Computed values

Compound; Space group; Method; Result
CrMoN2 (chromium molybdenum nitride); P-3m1, no. 164; MACE-MPA-0 (machine-learned potential); "conventional cell volume (4 atoms) 37.04 Å³; volume per atom 9.260 Å³"
B4PAsBi2; R3m, no. 160; PBEsol; "conventional cell volume (hexagonal axes, Z = 3) 389.7 Å³; volume per atom 16.24 Å³"
Y3ScGa2Se6 (yttrium scandium gallium selenide); Cm, no. 8; PBEsol; "conventional cell volume 554.8 Å³; number of formula units Z 2"
InNaO; P-42m; PBEsol; "conventional cell volume 257.3 Å³; number of atoms in the cell 12"
Ti2Al5Ag intermetallic; Amm2, no. 38; r2SCAN; conventional cell volume (Z = 2) 253.1 Å³
ZrSnGe2 (zirconium tin germanide); C2/m, no. 12; r2SCAN; "conventional cell volume (Z = 40) 3331 Å³; volume per atom 20.82 Å³"
ZnAl2O4 (zinc aluminum oxide); Cmcm, no. 63; MACE-MPA-0 (machine-learned potential); "conventional cell volume (28 atoms) 251.8 Å³; volume per atom 8.992 Å³"
body-centered cubic Na; -; PBEsol; conventional cell volume (2 atoms) 72.46 Å³
defect chalcopyrite Al2HgTe4; -; PBEsol; conventional cell volume (14 atoms) 443.5 Å³
VZn8; I4/mmm; PBEsol; "conventional cell volume (18 atoms) 247.1 Å³; volume per atom 13.73 Å³"
Pt2SnS4Se2; P3m1, no. 156; r2SCAN+D3(BJ); "conventional cell volume 187.9 Å³; number of atoms in the cell 9"
Pd2CoNiSn8 intermetallic; I4/mmm, no. 139; PBEsol; "conventional cell volume 499.1 Å³; number of formula units Z 2"
SrAu2O2 (strontium gold oxide); I4_1/amd, no. 141; r2SCAN; conventional cell volume (Z = 4) 350.4 Å³
C15 Fe2Zr; Fd-3m, no. 227; r2SCAN; conventional cell volume (Z = 8) 358.1 Å³
Ti2TaN3; I4/mmm; PET-OMAD-S (machine-learned potential); conventional cell volume (Z = 2) 116.8 Å³
ScInN2 (scandium indium nitride); P3m1, no. 156; PBE; "conventional cell volume (4 atoms) 60.80 Å³; volume per atom 15.20 Å³"
Ga2Si4O11; P-1, no. 2; r2SCAN+rVV10; "conventional cell volume 227.1 Å³; number of atoms in the cell 17"
ScZrPd6 intermetallic; P6_3/mmc, no. 194; r2SCAN; "conventional cell volume 253.8 Å³; number of formula units Z 2; volume per atom 15.86 Å³"
Pd4NiCuGa2 intermetallic; P4/mmm, no. 123; PBEsol; conventional cell volume (8 atoms) 106.9 Å³
TlSbTe2; R3m; PET-OMat-S (machine-learned potential); conventional cell volume (hexagonal axes, Z = 3) 423.5 Å³
MgZnSe2 (magnesium zinc selenide); Pmn2_1, no. 31; HSE06; "conventional cell volume 197.4 Å³; number of formula units Z 2; volume per atom 24.67 Å³"
PdB (palladium boride); P-3m1, no. 164; PBEsol; conventional cell volume (Z = 2) 43.32 Å³
RbAgGaF6; C2; SCAN+rVV10; "conventional cell volume 309.5 Å³; number of atoms in the cell 18"
InGa2P3 (indium gallium phosphide); P6_3mc, no. 186; PBEsol; "conventional cell volume (Z = 2) 261.7 Å³; volume per atom 21.81 Å³"